When HfO6TiV (P3m1) is calculated with LDA, the unit cell volume is 83.05 Å³, the number of formula units Z is 1 and the volume per atom is 9.228 Å³.
We ran SevenNet-l3i5 (machine-learned potential) on Cu4In3SbSn2 (P3m1) and found that its unit cell volume is 211.8 Å³ and its number of formula units Z is 1.